{"compound": "kotoite-type Cd3(BO3)2", "system": "holes", "method": "r²SCAN+SOC", "highest power factor over relaxation time (300 K) [×10¹⁰ W/(m K² s)]": 6.4, "highest power factor over relaxation time (600 K) [×10¹⁰ W/(m K² s)]": 17, "highest power factor over relaxation time (900 K) [×10¹⁰ W/(m K² s)]": 27}
{"compound": "SrTi4(PO4)6", "space_group": "R-3", "system": "n-type carriers", "method": "r²SCAN+SOC", "remark": "The electrons are so heavy that they may hop rather than move in bands, which the calculation assumes", "highest power factor over relaxation time (300 K) [×10¹⁰ W/(m K² s)]": 2.8, "highest power factor over relaxation time (600 K) [×10¹⁰ W/(m K² s)]": 3.0, "highest power factor over relaxation time (900 K) [×10¹⁰ W/(m K² s)]": 3.0}
{"compound": "BaSr2AsN", "space_group": "P4/mmm", "system": "n-type carriers", "method": "HSE06+SOC", "highest power factor over relaxation time (300 K) [×10¹⁰ W/(m K² s)]": 3.9, "highest power factor over relaxation time (600 K) [×10¹⁰ W/(m K² s)]": 12, "highest power factor over relaxation time (900 K) [×10¹⁰ W/(m K² s)]": 22}
{"compound": "MgPdF6", "space_group": "P-31c", "system": "holes", "method": "r²SCAN+SOC", "remark": "The holes are so heavy that they may hop rather than move in bands, which the calculation assumes", "highest power factor over relaxation time (300 K) [×10¹⁰ W/(m K² s)]": 18, "highest power factor over relaxation time (600 K) [×10¹⁰ W/(m K² s)]": 19, "highest power factor over relaxation time (900 K) [×10¹⁰ W/(m K² s)]": 17}
{"compound": "YRhTeO6", "space_group": "P-31c", "system": "holes", "method": "r²SCAN+SOC", "remark": "The holes are so heavy that they may hop rather than move in bands, which the calculation assumes", "highest power factor over relaxation time (300 K) [×10¹⁰ W/(m K² s)]": 14, "highest power factor over relaxation time (600 K) [×10¹⁰ W/(m K² s)]": 14, "highest power factor over relaxation time (900 K) [×10¹⁰ W/(m K² s)]": 14}
{"compound": "BiCuO2", "space_group": "C2/m", "system": "holes", "method": "r²SCAN+SOC", "remark": "The undoped crystal's own electrons and holes change the coefficient by 10 μV/K or more up to 10¹⁹ per cm³ at 900 K, and the second set's often at heavier doping and lower temperature too. Those values, of which some even have their sign reversed, hang on the gap, and on giving electrons and holes the same relaxation time. r2SCAN usually makes a gap too narrow. HSE06 gives these bands a gap of 1.86 eV", "highest power factor over relaxation time (300 K) [×10¹⁰ W/(m K² s)]": 17, "highest power factor over relaxation time (600 K) [×10¹⁰ W/(m K² s)]": 25, "highest power factor over relaxation time (900 K) [×10¹⁰ W/(m K² s)]": 30}
{"compound": "HfGeSe", "space_group": "P4/nmm", "system": "n-type carriers", "method": "HSE06+SOC", "highest power factor over relaxation time (300 K) [×10¹⁰ W/(m K² s)]": 66}
{"compound": "Zn2Si2SbAs3", "space_group": "C2", "system": "electrons", "method": "r²SCAN+SOC", "highest power factor over relaxation time (300 K) [×10¹⁰ W/(m K² s)]": 14, "highest power factor over relaxation time (600 K) [×10¹⁰ W/(m K² s)]": 52, "highest power factor over relaxation time (900 K) [×10¹⁰ W/(m K² s)]": 95}
{"compound": "Mg4P6N12Se", "space_group": "I-43m", "system": "n-type carriers", "method": "r²SCAN+SOC", "highest power factor over relaxation time (with a coefficient of at least 100 microvolt per K, 900 K) [×10¹⁰ W/(m K² s)]": 13}
{"compound": "Hg4SeS3", "space_group": "Pmn21", "system": "holes", "method": "r²SCAN+SOC", "remark": "The undoped crystal's own electrons and holes change the coefficient by 10 μV/K or more up to 10¹⁹ per cm³ at 300 K, up to 10²⁰ at 600 K and up to 10²⁰ at 900 K, and the second set's often at heavier doping and lower temperature too. Those values, of which some even have their sign reversed, hang on the overlap, and on giving electrons and holes the same relaxation time. r2SCAN can close a real gap", "highest power factor over relaxation time (with a coefficient of at least 100 microvolt per K, 300 K) [×10¹⁰ W/(m K² s)]": 7.4}
{"compound": "Ba3MgSb2O9", "space_group": "P63/mmc", "system": "n-type carriers", "method": "HSE06+SOC", "highest power factor over relaxation time (300 K) [×10¹⁰ W/(m K² s)]": 2.6, "highest power factor over relaxation time (600 K) [×10¹⁰ W/(m K² s)]": 7.4, "highest power factor over relaxation time (900 K) [×10¹⁰ W/(m K² s)]": 12}
{"compound": "PbB2O3F2", "space_group": "P31m", "system": "holes", "method": "r²SCAN+SOC", "highest power factor over relaxation time (300 K) [×10¹⁰ W/(m K² s)]": 31, "highest power factor over relaxation time (600 K) [×10¹⁰ W/(m K² s)]": 48, "highest power factor over relaxation time (900 K) [×10¹⁰ W/(m K² s)]": 54}
{"compound": "SrCu2O2", "space_group": "I41/amd", "system": "electrons", "method": "r²SCAN+SOC", "highest power factor over relaxation time (300 K) [×10¹⁰ W/(m K² s)]": 12, "highest power factor over relaxation time (600 K) [×10¹⁰ W/(m K² s)]": 33, "highest power factor over relaxation time (900 K) [×10¹⁰ W/(m K² s)]": 58}
{"compound": "YCu2InO4", "space_group": "P-3m1", "system": "holes", "method": "HSE06+SOC", "highest power factor over relaxation time (300 K) [×10¹⁰ W/(m K² s)]": 30, "highest power factor over relaxation time (600 K) [×10¹⁰ W/(m K² s)]": 66, "highest power factor over relaxation time (900 K) [×10¹⁰ W/(m K² s)]": 94}
{"compound": "CaSnF6", "space_group": "R-3", "system": "n-type carriers", "method": "r²SCAN+SOC", "highest power factor over relaxation time (300 K) [×10¹⁰ W/(m K² s)]": 3.5, "highest power factor over relaxation time (600 K) [×10¹⁰ W/(m K² s)]": 9.5, "highest power factor over relaxation time (900 K) [×10¹⁰ W/(m K² s)]": 16}
{"compound": "SnTaO3", "space_group": "C2", "system": "holes", "method": "HSE06+SOC", "highest power factor over relaxation time (with a coefficient of at least 100 microvolt per K, 900 K) [×10¹⁰ W/(m K² s)]": 12}